Calculated properties

Task: estimate the anisotropic Eliashberg theory in PBEsol result for Li3BO in R-3m.
Answer: superconducting temperature by anisotropic Eliashberg theory 19.7 K

Q: What does anisotropic Eliashberg theory in PBEsol give for C3Cr2Nb2 in C2/m?
A: The superconducting temperature by anisotropic Eliashberg theory is 1.0 K.